formula, space group, method, result
Rb2BaCr2O8, R-3m, r2SCAN + SOC, energy separation of the spin-split valence bands 0.00 meV; coefficient α of the SOC-induced valence-band spin splitting 0.00 eV Å; spin splitting Δ_CB 0.00 meV; k-linear conduction-band spin-splitting coefficient 0.00 eV Å
NaCl-type TlBr, -, r2SCAN + SOC, energy separation of the spin-split valence bands 0.00 meV; coefficient α of the SOC-induced valence-band spin splitting 0.00 eV Å; spin splitting Δ_CB 0.00 meV; k-linear conduction-band spin-splitting coefficient 0.00 eV Å
Cs₄Ta₂S₁₁, "Pca2₁, #29", r2SCAN + SOC, energy separation of the spin-split valence bands 0.00 meV; spin splitting Δ_CB 2 meV
CaZnP, C2/m, r2SCAN + SOC, energy separation of the spin-split valence bands 0.00 meV; coefficient α of the SOC-induced valence-band spin splitting 0.00 eV Å; spin splitting Δ_CB 0.00 meV; k-linear conduction-band spin-splitting coefficient 0.00 eV Å
NbS₂ICl, "P1̄, #2", r2SCAN + SOC, energy separation of the spin-split valence bands 0.00 meV; coefficient α of the SOC-induced valence-band spin splitting 0.00 eV Å; spin splitting Δ_CB 0.00 meV; k-linear conduction-band spin-splitting coefficient 0.00 eV Å
CsSbO3, R-3, r2SCAN + SOC, energy separation of the spin-split valence bands 0.00 meV; coefficient α of the SOC-induced valence-band spin splitting 0.00 eV Å; spin splitting Δ_CB 0.00 meV; k-linear conduction-band spin-splitting coefficient 0.00 eV Å
C₂H₅NO, "R3c, #161", r2SCAN + SOC, energy separation of the spin-split valence bands 0.00 meV; spin splitting Δ_CB 0.00 meV
Zn3GaRhO6, R3m, r2SCAN + SOC, energy separation of the spin-split valence bands 0.00 meV; spin splitting Δ_CB 0.00 meV
YRhO₃, "C2/c, #15", r2SCAN + SOC, energy separation of the spin-split valence bands 0.00 meV; coefficient α of the SOC-induced valence-band spin splitting 0.00 eV Å; spin splitting Δ_CB 0.00 meV; k-linear conduction-band spin-splitting coefficient 0.00 eV Å
C₅H₆AgN₃O₂, "Fdd2, #43", r2SCAN + SOC, energy separation of the spin-split valence bands 1 meV; spin splitting Δ_CB 0.00 meV
CsKMo₃O₁₀, "P1̄, #2", r2SCAN + SOC, energy separation of the spin-split valence bands 0.00 meV; coefficient α of the SOC-induced valence-band spin splitting 0.00 eV Å; spin splitting Δ_CB 0.00 meV; k-linear conduction-band spin-splitting coefficient 0.00 eV Å
KNaLaTaO₅, "P4/nmm, #129", r2SCAN + SOC, energy separation of the spin-split valence bands 0.00 meV; coefficient α of the SOC-induced valence-band spin splitting 0.00 eV Å; spin splitting Δ_CB 0.00 meV; k-linear conduction-band spin-splitting coefficient 0.00 eV Å